Calculated properties

Q: What does r2SCAN+D4 with the gap of HSE06, with independent particles give for AgInTeSe [I212121] (gap: HSE06, wavelength: 248, period: 100, width: 30, height: 150)?
A: The film RI at 248 nm is 2.71 and the thin-film extinction coefficient (k) at λ = 248 nm is 1.54.

Q: What does r²SCAN give for Na<sub>4</sub>Zr<sub>2</sub>Ge<sub>3</sub>O<sub>12</sub> [#167]?
A: The Fröhlich coupling constant α for electrons is 2.65, the electron polaron binding energy E<sub>p</sub> is 169 meV, the electron polaron mass is 0.84 m_0, the hole–LO-phonon Fröhlich coupling α<sub>h</sub> is 6.20 and the mean polar LO phonon energy is 61 meV.

Q: What does HSE06 give for MgScCu<sub>2</sub> [#225] (+1% biaxial strain parallel to (111))?
A: The lowest zone-centre optic mode frequency (negative when imaginary) is 85.35 cm⁻¹.

Q: What does r2SCAN+U and HSE06 give for Sr<sub>2</sub>FeAuO<sub>6</sub> [#12]?
A: The low-frequency dielectric constant is 24.7.